Calculated properties

We ran r²SCAN with HSE06 band edges on N<sub>S</sub> in OSZn<sub>2</sub> (space group I-42d) (Δμ at the growth limit of lowest defect ΔH<sub>f</sub>) and found that its formation energy at the VBM for charge state +3 is 1.20 eV, its formation energy at the VBM for charge state +2 is 1.15 eV, its formation energy at the VBM for charge state +1 is 1.70 eV, its formation energy at the VBM for charge state 0 is 2.32 eV and its formation energy at the VBM for charge state -1 is 3.28 eV.

When O<sub>3</sub>TiV (space group R-3) is calculated with r2SCAN meta-GGA, the ρ is 4.74 g/cc, the energy above the lowest-energy combination of other phases is -29 meV per atom and the cohesion energy is 6.56 eV atom⁻¹.

When GaGe<sub>7</sub>Ti<sub>4</sub> (space group I-4m2) is calculated with r2SCAN meta-GGA, the R(450 nm) is 54 %, the R(550 nm) is 55 %, the R(633 nm) is 54 % and the R(650 nm) is 55 %.

When the (110) Ru<sub>5</sub>Si<sub>4</sub>Ti surface (space group P4/mmm) (slab thickness = 4.2 Å) is calculated with HSE06 hybrid DFT, the calculated electronic band gap is 0.0 eV.

When Cl<sub>2</sub>Na (space group I4/mmm) is calculated with r2SCAN meta-GGA, the lowest q = 0 optical phonon frequency ν<sub>opt</sub> (minus sign if imaginary) is 28.09 cm^-1, the ⟨ε<sub>∞</sub>⟩ is 2.603, the long-wavelength index of refraction (isotropic average) is 1.613 and the birefringence (n<sub>e</sub> − n<sub>o</sub>) is 0.433.

We ran HSE06 hybrid DFT on interstitial O in BaSO4 (space group Pnma) and found that its (−1/−2) level relative to the valence band maximum is 4.41 eV and its (−1/−2) level's depth below the conduction band minimum is 3.71 eV.

When P<sub>3</sub>SmZn<sub>3</sub> (space group P6<sub>3</sub>/mmc) is calculated with r2SCAN meta-GGA (remark: has imaginary modes), the most negative vibrational frequency of the lattice is -19 cm^-1.

We ran Boltzmann equation in the hybrid HSE06, with Sr's mass set to 54.9 on SrCa3O4 (space group C2/m) (temperature: 300, mass of: Sr, mass: 54.9) and found that its relative coherence contribution to the lattice thermal conductivity at room temperature (BTE, HSE06, mass of one element modified) is 4.00 %, its relative contribution of four-phonon processes to the scattering of heat-carrying modes at room temperature, from the HSE06 Boltzmann transport equation with the atomic mass of one element modified is 10.0 %, its κ<sub>L</sub>-weighted median phonon MFP at room temperature (HSE06 BTE, one element's atomic mass modified) is 27.2 nm, its HSE06 phonon BTE thermal conductivity in the a direction at room temperature with a modified mass for one atomic species is 9.67 W/mK, its lattice thermal conductivity along the b axis at room temperature from the Boltzmann transport equation in HSE06 with the atomic mass of one element changed is 11.13 W/mK and its c-axis κ<sub>L</sub> at room temperature (HSE06, phonon BTE, one element's mass modified) is 8.70 W/mK.

When K2Rh2GeO6 (space group C2/m) is calculated with r2SCAN meta-GGA, the nearest-neighbour bond length d(Ge–O) is 1.94 angstrom, the nearest-neighbour bond length d(Rh–O) is 2.06 angstrom and the nearest-neighbour bond length d(K–O) is 2.66 angstrom.

When Ia-3 Lu2O3(110) on F-43m AlAs(110) is calculated with r²SCAN+rVV10, the ideal work of separation (W<sub>sep</sub>) is 1.06 J/m², the smallest cross-interface atomic separation is 1.78 angstrom and the interfacial dipole is -2.14 eV.

We ran HSEsol on tetragonal Be<sub>12</sub>Ti and found that its enthalpy of formation is -0.2 eV atom⁻¹.

When Fe<sub>6</sub>Ge<sub>6</sub>Sr (space group P6/mmm) is calculated with r2SCAN meta-GGA, the small-sphere absorption in water over the 400–700 nm range is 11 μm²/μm³ and the small-sphere absorption in water over the 700–1350 nm range is 4.5 μm²/μm³.

We ran r²SCAN+rVV10 on the (001) AgTe<sub>4</sub>Y<sub>5</sub> surface (space group I4/m) (AgTe4Y5 termination above AgTe4Y5) and found that its azimuthally averaged tensile surface stress is 1.2 N/m.

When KMgSb (space group P4/nmm) (at 300 K) is calculated with r²SCAN+rVV10, the lattice contribution to the thermal conductivity parallel to a is 5.4 W/mK, the κ<sub>ph</sub> ∥ b is 5.4 W/mK and the lattice part of the thermal conductivity along c is 1.9 W/mK.

When Rb<sub>2</sub>S (space group Fm-3m) (at the lattice parameters of K<sub>2</sub>S) is calculated with WC, the calculated direct gap E<sub>g</sub>,dir is 3.002 eV.

When AlRbS<sub>4</sub>Th (space group P2<sub>1</sub>/m) is calculated with r²SCAN+rVV10, the electron density-of-states effective mass is 1.9 m_e, the electron effective density of states (Nc) at room temperature is 6.6e+19 per cm³, the energy separation between the two lowest conduction bands is 0.35 eV, the effective mass of holes is 0.73 m_e, the hole density-of-states effective mass is 1.8 m_e and the valence-band effective DOS at room temperature is 6e+19 per cm³.

We ran r2SCAN meta-GGA on AuScZnZr (space group Pmm2) and found that its number of 3d electrons per scandium atom in filled states is 2.0, its occupied Sc 3d band centre relative to E<sub>F</sub> is -2.09 eV, its number of 4d electrons per zirconium atom in filled states is 3.3, its occupied Zr 4d band centre relative to E<sub>F</sub> is -1.85 eV, its number of 5d electrons per gold atom in filled states is 9.5 and its occupied Au 5d band centre relative to E<sub>F</sub> is -5.26 eV.

When Al<sub>3</sub>PdY<sub>2</sub> (space group P6<sub>3</sub>/mmc) is calculated with r2SCAN meta-GGA, the mean Y Bader volume is 16.6 Å^3, the mean Pd Bader volume is 28.3 Å^3 and the mean Al Bader volume is 18.6 Å^3.

When SSc<sub>2</sub> (space group P4/nmm) is calculated with vdW-DF2, the lowest q = 0 optical phonon frequency ν<sub>opt</sub> (minus sign if imaginary) is 104.6 cm^-1.

When La on Al's site in amorphous Al3O3N (mean over sites) is calculated with HSE06 hybrid DFT (remark: this method missed its lab check in oxides; a learned potential made the glass; only 2 of 6 sites gave a value), the ε<sub>vert</sub>(0→+1) − E<sub>VBM</sub> is -0.24 eV, the E<sub>c</sub> − E<sub>vert</sub>(0→+1) is 4.87 eV, the ε<sub>vert</sub>(-1→0) − E<sub>VBM</sub> is 3.72 eV and the E<sub>c</sub> − E<sub>vert</sub>(-1→0) is 1.00 eV.

We ran r²SCAN+U+rVV10 on KMn2PdBr8 (space group P-1) and found that its energy above the ground-state hull is 100 meV per atom and its ρ is 4.27 g/cc.

We ran HISS on In<sub>2</sub>N<sub>4</sub>SiZn (space group Pm) and found that its calculated direct gap E<sub>g</sub>,dir is 2.469 eV.

When Zn on Ag's site in AgZnVO4 (space group I-4) (in equilibrium with the phases into which the crystal would decompose) is calculated with r²SCAN with HSE06 band edges (remark: further charges may be stable), the energy of defect formation with the Fermi level at the gap centre is 0.95 eV.

When AgAl2Se4 (space group I-4) is calculated with r²SCAN+rVV10, the number of 4d electrons per silver atom in filled states is 9.7, the occupied Ag 4d band centre relative to E<sub>F</sub> is -3.36 eV, the number of 3p electrons per aluminum atom in filled states is 1.7, the number of 4p electrons per selenium atom in filled states is 4.6 and the occupied Se 4p band centre relative to E<sub>F</sub> is -2.22 eV.